Computed values

| crystal | theory | remark | amorphous limit of thermal conductivity (Cahill–Pohl) at 300 K [W/m-K] | Cahill–Pohl κ_min in the high-temperature limit [W/m-K] | longitudinal sound speed cL [km s⁻¹] | shear sound velocity [km s⁻¹] |
|---|---|---|---|---|---|---|
| non-crystalline In–Si–Ge–O (24.7 at.% In, 8.2 at.% Si, 4.5 at.% Ge and 62.5 at.% O) | r²SCAN+rVV10 | a learned potential made the glass | 0.89 | 0.99 | 4.89 | 2.50 |
| non-crystalline Al–Mg–O–N (34.2 at.% Al, 8.5 at.% Mg, 52.1 at.% O and 5.2 at.% N) | r²SCAN+rVV10 | a learned potential made the glass | 1.4 | 1.9 | 8.10 | 4.39 |
| non-crystalline La–Hf–Sc–O (17 at.% La, 14.8 at.% Hf, 5.2 at.% Sc and 63 at.% O) | r²SCAN+rVV10 | a learned potential made the glass | 0.80 | 0.88 | 4.62 | 2.35 |
| non-crystalline Hf–Sc–Al–O–N (22.7 at.% Hf, 10.3 at.% Sc, 8.3 at.% Al, 29.3 at.% O and 29.3 at.% N) | r²SCAN+rVV10 | a learned potential made the glass | 0.98 | 1.1 | 5.36 | 2.78 |
| non-crystalline SiB1.125C9.75N0.625 (mass density 3.133 g cm⁻³) | r²SCAN+rVV10 | a learned potential made the glass; the glass is under strong stress | 1.9 | 4.7 | 14.1 | 8.58 |
| non-crystalline In–Zn–Hf–O (17.1 at.% In, 16.7 at.% Zn, 7.9 at.% Hf and 58.2 at.% O) | r²SCAN+rVV10 | a learned potential made the glass | 0.89 | 0.99 | 4.96 | 2.38 |
| non-crystalline Si–Mg–O (24.5 at.% Si, 13.2 at.% Mg and 62.3 at.% O) | r²SCAN+rVV10 | a learned potential made the glass | 1.1 | 1.3 | 6.18 | 3.57 |
| amorphous Si18Te82 | r²SCAN+rVV10 | a learned potential made the glass; its conductivities tend to be high | 0.22 | 0.23 | 2.15 | 1.16 |
| amorphous Ti60Zr28Mg12 oxide | r²SCAN+rVV10 | a learned potential made the glass | 1.2 | 1.4 | 6.44 | 3.38 |
| non-crystalline In–Zn–W–Sn–O (12.7 at.% In, 9.4 at.% Zn, 7.2 at.% W, 6.9 at.% Sn and 63.8 at.% O) | r²SCAN+rVV10 | a learned potential made the glass | 0.83 | 0.91 | 4.51 | 2.26 |
| non-crystalline C:H (57 at.% C and 43 at.% H, mass density 1.825 g cm⁻³) | r²SCAN+rVV10 | a learned potential made the glass | 1.9 | 3.1 | 9.53 | 5.16 |
| non-crystalline AsSe (atomic ratio As:Se = 42:58) | r²SCAN+rVV10 | a learned potential made the glass; its conductivities tend to be high | 0.26 | 0.27 | 2.19 | 1.15 |
| non-crystalline GeSbSeS (atomic ratio Ge:Sb:Se:S = 23:6:47:24) | r²SCAN+rVV10 | a learned potential made the glass; its conductivities tend to be high | 0.25 | 0.25 | 2.09 | 1.14 |
| amorphous Sb33Se36Te31 | r²SCAN+rVV10 | a learned potential made the glass; its conductivities tend to be high | 0.25 | 0.25 | 2.22 | 1.19 |
| non-crystalline Si–Mg–O (27.5 at.% Si, 8.7 at.% Mg and 63.8 at.% O) | r²SCAN+rVV10 | a learned potential made the glass | 1.1 | 1.3 | 6.12 | 3.53 |
| non-crystalline Hf–Nb–La–Si–O (13.6 at.% Hf, 11.3 at.% Nb, 5.8 at.% La, 1.6 at.% Si and 67.6 at.% O) | r²SCAN+rVV10 | a learned potential made the glass | 0.83 | 0.91 | 4.61 | 2.38 |
| non-crystalline GaAsSe (atomic ratio Ga:As:Se = 30:21:49) | r²SCAN+rVV10 | a learned potential made the glass; its conductivities tend to be high | 0.39 | 0.40 | 3.03 | 1.71 |
| non-crystalline SbTe (atomic ratio Sb:Te = 47:53) | r²SCAN+rVV10 | a learned potential made the glass; its conductivities tend to be high | 0.23 | 0.23 | 2.18 | 1.15 |
| non-crystalline Sn–Mg–O (26.2 at.% Sn, 10.7 at.% Mg and 63.1 at.% O) | r²SCAN+rVV10 | a learned potential made the glass | 1.0 | 1.2 | 5.62 | 2.96 |
| non-crystalline Zn–Ge–W–O (21.7 at.% Zn, 11.6 at.% Ge, 5.4 at.% W and 61.2 at.% O) | r²SCAN+rVV10 | a learned potential made the glass | 0.81 | 0.88 | 4.19 | 2.26 |
| non-crystalline GeAsTe (atomic ratio Ge:As:Te = 5:21:74) | r²SCAN+rVV10 | a learned potential made the glass; its conductivities tend to be high | 0.23 | 0.24 | 2.15 | 1.16 |
| amorphous Ti33Bi31Ta24La12 oxide | r²SCAN+rVV10 | a learned potential made the glass | 0.77 | 0.83 | 4.18 | 2.21 |
| non-crystalline Zn–In–Ga–O (18.8 at.% Zn, 14.4 at.% In, 10.5 at.% Ga and 56.2 at.% O) | r²SCAN+rVV10 | a learned potential made the glass | 0.92 | 1.0 | 4.96 | 2.51 |
| non-crystalline GeSbSe (atomic ratio Ge:Sb:Se = 12:19:69) | r²SCAN+rVV10 | a learned potential made the glass; its conductivities tend to be high | 0.27 | 0.27 | 2.25 | 1.23 |
| non-crystalline Hf–Si–O–N (28.8 at.% Hf, 9.6 at.% Si, 30.8 at.% O and 30.8 at.% N) | r²SCAN+rVV10 | a learned potential made the glass | 0.95 | 1.1 | 5.06 | 2.63 |
| non-crystalline Hf–Lu–O (29.6 at.% Hf, 4.4 at.% Lu and 65.9 at.% O) | r²SCAN+rVV10 | a learned potential made the glass | 0.89 | 0.98 | 4.68 | 2.41 |
| non-crystalline SiSbTeSe (atomic ratio Si:Sb:Te:Se = 22:12:27:39) | r²SCAN+rVV10 | a learned potential made the glass; its conductivities tend to be high | 0.24 | 0.24 | 2.16 | 1.15 |
| non-crystalline GeAsSeS (atomic ratio Ge:As:Se:S = 20:19:37:24) | r²SCAN+rVV10 | a learned potential made the glass; its conductivities tend to be high | 0.30 | 0.30 | 2.45 | 1.36 |
| non-crystalline Hf–La–O–N (22.6 at.% Hf, 15 at.% La, 51.8 at.% O and 10.6 at.% N) | r²SCAN+rVV10 | a learned potential made the glass | 0.79 | 0.86 | 4.54 | 2.29 |
| non-crystalline Si–Zr–O–N (28.1 at.% Si, 9.4 at.% Zr, 37.5 at.% O and 25 at.% N) | r²SCAN+rVV10 | a learned potential made the glass | 1.2 | 1.5 | 6.96 | 3.85 |
| non-crystalline GaGeSbTe (atomic ratio Ga:Ge:Sb:Te = 6:13:28:53) | r²SCAN+rVV10 | a learned potential made the glass; its conductivities tend to be high | 0.27 | 0.27 | 2.42 | 1.33 |
| amorphous Ge47Sb9Se29Te15 | r²SCAN+rVV10 | a learned potential made the glass; its conductivities tend to be high | 0.35 | 0.36 | 2.83 | 1.56 |